formula & space group & functional & result \\
\hline
zinc(II) oxide & Pnma & DFT (r2SCAN) & unit-cell volume 193.1 Å³; number of formula units Z 8 \\
Pt₃Te₂Se₄ & Cm & r²SCAN+D3(BJ) & unit-cell volume (Z = 2) 395.6 Å³ \\
Ba2CaMgCd2P2As2 & Cm & MS0 & unit-cell volume 528.1 Å³; number of formula units Z 2 \\
greenockite (cadmium sulphide) & - & PET-OMat-S (machine-learned potential) & unit-cell volume 104.7 Å³; number of atoms in the cell 4; volume per atom 26.17 Å³ \\